Calculated properties

We ran r2SCAN+U+rVV10 shifted to the HSE06 gap on CdCl2-type cobalt chloride and found that its threshold energy for direct absorption of 1 per micrometer is 4.54 eV, its calculated onset energy in excess of the band gap E_g is 0.31 eV, its threshold energy for direct absorption of 10 per micrometer is 5.26 eV, its absorption coefficient at 589 nm from direct transitions is 0.00 per μm and its theoretical maximum power conversion efficiency of a 0.5 μm thick solar cell from direct absorption is 0.0 %.

We ran r2SCAN+rVV10 shifted to the HSE06 gap on TlCaSeCl (space group R3m) and found that its threshold energy for direct absorption of 1 per micrometer is 3.66 eV, its calculated onset energy in excess of the band gap E_g is 0.54 eV, its threshold energy for direct absorption of 10 per micrometer is 3.88 eV, its absorption coefficient at 589 nm from direct transitions is 0.00 per μm and its theoretical maximum power conversion efficiency of a 0.5 μm thick solar cell from direct absorption is 0.8 %.

When Nd2NiMnO6 double perovskite is calculated with r2SCAN+U shifted to the HSE06 gap (remark: 4f levels left out), the threshold energy for direct absorption of 1 per micrometer is 3.36 eV, the calculated onset energy in excess of the band gap E_g is 0.50 eV, the threshold energy for direct absorption of 10 per micrometer is 3.40 eV, the absorption coefficient at 589 nm from direct transitions is 0.00 per μm and the theoretical maximum power conversion efficiency of a 0.5 μm thick solar cell from direct absorption is 1.6 %.

When CuZnP2O7 (space group P2_1/c) is calculated with r2SCAN shifted to the HSE06 gap, the threshold energy for direct absorption of 1 per micrometer is 4.31 eV, the calculated onset energy in excess of the band gap E_g is 0.11 eV, the threshold energy for direct absorption of 10 per micrometer is 4.54 eV, the absorption coefficient at 589 nm from direct transitions is 0.00 per μm and the theoretical maximum power conversion efficiency of a 0.5 μm thick solar cell from direct absorption is 0.0 %.

We ran r2SCAN shifted to the HSE06 gap with spin–orbit coupling on Na2LiTlBr4 (space group Cmcm) and found that its threshold energy for direct absorption of 1 per micrometer is 4.61 eV, its calculated onset energy in excess of the band gap E_g is 0.12 eV, its threshold energy for direct absorption of 10 per micrometer is 4.70 eV, its absorption coefficient at 589 nm from direct transitions is 0.00 per μm and its theoretical maximum power conversion efficiency of a 0.5 μm thick solar cell from direct absorption is 0.0 %.

When Cs2Rb3Br3F2 (space group I4/mmm) is calculated with r2SCAN+rVV10 shifted to the HSE06 gap, the threshold energy for direct absorption of 1 per micrometer is 5.26 eV, the calculated onset energy in excess of the band gap E_g is 0.03 eV, the threshold energy for direct absorption of 10 per micrometer is 6.23 eV, the absorption coefficient at 589 nm from direct transitions is 0.00 per μm and the theoretical maximum power conversion efficiency of a 0.5 μm thick solar cell from direct absorption is 0.0 %.

When Ca3SeS2 (space group Immm) is calculated with r2SCAN shifted to the HSE06 gap, the threshold energy for direct absorption of 1 per micrometer is 4.04 eV, the calculated onset energy in excess of the band gap E_g is 0.86 eV, the threshold energy for direct absorption of 10 per micrometer is 4.21 eV, the absorption coefficient at 589 nm from direct transitions is 0.00 per μm and the theoretical maximum power conversion efficiency of a 0.5 μm thick solar cell from direct absorption is 0.2 %.

We ran r2SCAN+U shifted to the HSE06 gap on LiMnGaF6 (space group P-31c) and found that its threshold energy for direct absorption of 1 per micrometer is 6.58 eV, its calculated onset energy in excess of the band gap E_g is 0.97 eV, its threshold energy for direct absorption of 10 per micrometer is 8.66 eV, its absorption coefficient at 589 nm from direct transitions is 0.00 per μm and its theoretical maximum power conversion efficiency of a 0.5 μm thick solar cell from direct absorption is 0.0 %.

When MgGaMoO4 (space group Imma) is calculated with r2SCAN+U shifted to the HSE06 gap, the threshold energy for direct absorption of 1 per micrometer is 3.34 eV, the calculated onset energy in excess of the band gap E_g is 0.49 eV, the threshold energy for direct absorption of 10 per micrometer is 4.06 eV, the absorption coefficient at 589 nm from direct transitions is 0.00 per μm and the theoretical maximum power conversion efficiency of a 0.5 μm thick solar cell from direct absorption is 1.9 %.